First-principles data

orthorhombic In$_{12}$Ga$_{3}$Sn (space group Pmmm)
functional: DFT (r2SCAN)
R at λ = 450 nm: 89 %
R at λ = 550 nm: 89 %
R at λ = 633 nm: 89 %
R at λ = 650 nm: 89 %

tetragonal Fe$_{5}$ZnAl$_{2}$ (space group I4/mmm)
functional: DFT (r2SCAN)
R at λ = 450 nm: 49 %
R at λ = 550 nm: 51 %
R at λ = 633 nm: 55 %
R at λ = 650 nm: 57 %

tetragonal SrIrSiN (space group P4/nmm)
functional: DFT (r2SCAN)
R at λ = 450 nm: 33 %
R at λ = 550 nm: 34 %
R at λ = 633 nm: 39 %
R at λ = 650 nm: 40 %

B2 CaCd (space group Pm$\bar{3}$m)
functional: DFT (r2SCAN)
R at λ = 450 nm: 56 %
R at λ = 550 nm: 52 %
R at λ = 633 nm: 33 %
R at λ = 650 nm: 35 %

monoclinic CaRuAl$_{11}$ (space group C2/m)
functional: DFT (r2SCAN)
R at λ = 450 nm: 69 %
R at λ = 550 nm: 69 %
R at λ = 633 nm: 70 %
R at λ = 650 nm: 70 %

tetragonal Mg$_{3}$Ag$_{7}$Ga$_{2}$ (space group I4/mmm)
functional: DFT (r2SCAN)
R at λ = 450 nm: 64 %
R at λ = 550 nm: 62 %
R at λ = 633 nm: 64 %
R at λ = 650 nm: 66 %

PtSe4 (space group P21/c)
functional: r2SCAN+rVV10
R at λ = 450 nm: 48 %
R at λ = 550 nm: 48 %
R at λ = 633 nm: 45 %
R at λ = 650 nm: 45 %

tetragonal PaPt$_{6}$In (space group P4/mmm)
functional: DFT (r2SCAN)
R at λ = 450 nm: 59 %
R at λ = 550 nm: 57 %
R at λ = 633 nm: 57 %
R at λ = 650 nm: 57 %

Ti2CoZn2 (space group I4/mmm)
functional: DFT (r2SCAN)
R at λ = 450 nm: 51 %
R at λ = 550 nm: 53 %
R at λ = 633 nm: 54 %
R at λ = 650 nm: 54 %

rhombohedral Sc$_{2}$MgRh$_{4}$Zn (space group R$\bar{3}$m)
functional: DFT (r2SCAN)
R at λ = 450 nm: 46 %
R at λ = 550 nm: 48 %
R at λ = 633 nm: 56 %
R at λ = 650 nm: 58 %

cubic MgInF$_{6}$ (space group Fm$\bar{3}$m)
functional: DFT (r2SCAN)
R at λ = 450 nm: 1 %
R at λ = 550 nm: 0.0 %
R at λ = 633 nm: 0.0 %
R at λ = 650 nm: 0.0 %

tetragonal ordered Mg$_{0.5}$Zn$_{0.5}$Au (space group P4/mmm)
functional: DFT (r2SCAN)
R at λ = 450 nm: 84 %
R at λ = 550 nm: 80 %
R at λ = 633 nm: 77 %
R at λ = 650 nm: 78 %